[r2SCAN] ZrGe₃ (space group Cmcm): bulk modulus B0 = 108 GPa
[MACE-MPA-0 (machine-learned potential)] Sc2ZnSnO6 (space group R3), +2% uniaxial strain along [0001]: cell volume per atom = 12.2 A^3/atom
[r2SCAN] Nb₂W₂Mo₃ (space group C2/m): reflectance at 450 nm = 58 %, reflectance at 550 nm = 57 %, reflectance at 633 nm = 60 %, reflectance at 650 nm = 61 %
[r2SCAN+rVV10] Ag(110)/AlAsO₄(011̄2) stack, coincidence cell 2 (remark: this method failed a lab check: work of separation): ideal work of separation (W_sep) = 1.05 J/m²
[vdW-DF3-opt2] NbPt2S3Se3 (space group P3m1): computed band gap Eg = 0.00 eV
[r2SCAN] Cu₂AsS₄ (space group I4̄2m): wavelength of the reflectance dip = 530 nm, reflectivity at the bottom of the spectral dip = 16 %
[r2SCAN] Pt₃Sr/Al₂O₃ (remark: a learned potential made the glass): vacuum work function of the separated metal slab = 2.416 eV, work of separation with slabs frozen at the interface geometry = 1.793 J/m²
[r2SCAN+rVV10] Cs₂Li₂SnBr₆ (space group C2/m): cesium 5p occupation number per atom = 6.0, centroid of the occupied Cs 5p PDOS (E_VBM = 0) = -7.64 eV, tin 5s occupation number per atom = 2.0, centroid of the occupied Sn 5s PDOS (E_VBM = 0) = -4.84 eV, tin 5p occupation number per atom = 1.4, bromine 4p occupation number per atom = 5.6
[r2SCAN] HgPdIr₂O₆ (space group Cmmm): D(EF) = 0.51 per eV per atom
[r2SCAN+U] YFeGe₂O₇ (space group C2/m): bulk modulus B0 = 117 GPa
[PBEsol] Sc₄RuAl₃ (space group Im3̄m): electron-phonon-coupling-weighted log-average phonon energy = 16.6 meV, clean-limit London penetration depth = 101 nm, ξ0 (clean limit) = 12 nm, relative spread of the superconducting gap Δk across the Fermi surface = 55 %, λep⟨(ħω)²⟩ = 416 meV²
[r2SCAN shifted to the HSE06 gap] GdO(OH) (space group P2₁/m): n(589 nm, E ⊥ ab) = 1.87, refractive index for 589 nm light polarised parallel to the b-axis = 1.92, refractive index na at 589 nm = 1.93
[B3LYP] δ-SrSiO₃, Sn(Si) (site 3 of 3), substituted fraction x = 1/6: computed largest gap near EF = 5.075 eV, computed HOMO-LUMO gap = 5.075 eV
[r2SCAN+rVV10] antiperovskite La₃PbC: ρλ = 25.0 10⁻¹⁶ Ω m², best-axis ρλ product = 25.0 10⁻¹⁶ Ω m², resistivity × electron MFP, worst axis = 25.0 10⁻¹⁶ Ω m², current spin polarisation (positive for majority spin) = 0.00 %
[r2SCAN+D3(BJ)] ordered Sn₀.₅Ge₀.₅O₂ (space group I4₁md): direction-averaged optical dielectric constant = 4.137, direction-averaged n(0) = 2.034
[PBEsol] Sn₄Ge₇C₅ (space group Pm): formation energy = 0.52 eV per atom